Calculations on NpS6Sc2Tl2 in C2/m, monoclinic with HSE06 yield a computed E_g of 2.08 eV.
Calculations on Ba2CaH6 in P-3m1, trigonal with r2SCAN yield a computed E_g of 2.58 eV.
With HISS+SOC, we obtain for Rb2SrIn in P4/mmm (on the lattice of Ba2SrIn) a computed E_g of 0.00 eV.
With HSE06, we obtain for orthorhombic gallium(III) selenide a computed E_g of 1.48 eV. As measured, Ga2Se3 (β, Cc) has a band gap of 1.98 eV (300 K, indirect, optical absorption).